DFT results

According to r²SCAN+U, monoclinic K$_{2}$Ti$_{2}$O$_{5}$ (potassium titanium oxide) (C2/m, No. 12) has a unit cell volume of 281.5 Å³ and a number of formula units Z of 2.
At the r²SCAN+U+rVV10 level, orthorhombic Na$_{3}$MoO$_{4}$ (sodium molybdenum oxide) (Pmn2$_{1}$, No. 31) shows a unit cell volume of 224.0 Å³ and a number of atoms in the cell of 16.
At the PBE level, monoclinic RbKLa$_{2}$S$_{4}$ (rubidium potassium lanthanum sulfide) (C2/m, No. 12) shows a unit cell volume (16 atoms) of 485.0 Å³ and a volume per atom of 30.31 Å³.
According to r2SCAN, monoclinic Ca$_{3}$ZnGe$_{3}$ (calcium zinc germanide) (C2/m, No. 12) has a unit cell volume (Z = 4) of 639.5 Å³ and a volume per atom of 22.84 Å³.
At the LDA level, Pd3Sn (Fm-3m) shows a unit cell volume of 247.1 Å³ and a number of atoms in the cell of 16.
According to PBEsol, D019 Ni$_{3}$In has a unit cell volume (Z = 2) of 100.0 Å³ and a volume per atom of 12.51 Å³.
According to PBEsol, rhombohedral CsGeCl$_{3}$ (R3m, No. 160) has a unit cell volume (hexagonal axes, Z = 3) of 442.1 Å³.
At the PBEsol level, monoclinic Cu$_{2}$Ga$_{2}$Se$_{2}$TeS (C2, No. 5) shows a unit cell volume of 349.1 Å³ and a number of atoms in the cell of 16.
At the EAM (force field) level, cubic intermetallic Mo$_{3}$Au (Pm$\bar{3}$n, No. 223) shows a unit cell volume of 132.5 Å³, a number of formula units Z of 2 and a volume per atom of 16.56 Å³.
At the r2SCAN level, orthorhombic intermetallic TaAu (Cmmm, No. 65) shows a unit cell volume of 69.26 Å³ and a number of formula units Z of 2.
According to PBEsol, tetragonal YTaO$_{4}$ (yttrium tantalum oxide) (P$\bar{4}$m2, No. 115) has a unit cell volume of 67.47 Å³ and a number of atoms in the cell of 6.
According to r2SCAN, trigonal MgZnSe$_{2}$ (magnesium zinc selenide) (P3m1, No. 156) has a unit cell volume of 97.94 Å³ and a number of formula units Z of 1.
According to vdW-DF-cx, trigonal CsAu$_{3}$O$_{2}$ (cesium gold oxide) (P$\bar{3}$m1, No. 164) (remark: doubtful: it relaxed to a cell whose proportions differ from the given one's by over 8%) has a unit cell volume of 132.8 Å³ and a number of formula units Z of 1.
At the revPBE level, orthorhombic CrAs (chromium arsenide) (Pnma, No. 62) shows a unit cell volume of 129.6 Å³, a number of atoms in the cell of 8 and a volume per atom of 16.20 Å³.
At the r2SCAN level, monoclinic Cu$_{2}$MgNi$_{2}$O$_{5}$ (copper magnesium nickel oxide) (C2/m, No. 12) shows a unit cell volume of 190.4 Å³ and a number of atoms in the cell of 20.
According to r2SCAN, tetragonal PrCoSb$_{2}$ (praseodymium cobalt antimonide) (P4/nmm, No. 129) has a unit cell volume of 192.6 Å³, a number of formula units Z of 2 and a volume per atom of 24.08 Å³.